First-principles data

- BaS2 (I4/mcm): PBEsol conventional cell volume (Z = 4) 319.2 Å³
- cubic Cs2InBiBr6 (Fm-3m): PBEsol conventional cell volume 1584 Å³, number of atoms in the cell 40
- CsCl-type TmAu: AM05 conventional cell volume (2 atoms) 42.76 Å³
- orthorhombic Ga2AlN2As (Imm2): r2SCAN conventional cell volume 171.4 Å³, number of formula units Z 2, volume per atom 14.29 Å³
- Li5S2Cl (Imm2): r2SCAN conventional cell volume (16 atoms) 276.8 Å³, volume per atom 17.30 Å³
- cristobalite-type BAsO4: r2SCAN conventional cell volume (Z = 2) 137.0 Å³, volume per atom 11.42 Å³
- tetragonal Zr4PdPt (P4/mmm): r2SCAN conventional cell volume (Z = 1) 120.0 Å³
- NaBiTeSe (R-3m): r2SCAN+rVV10 conventional cell volume (hexagonal axes, Z = 6) 700.6 Å³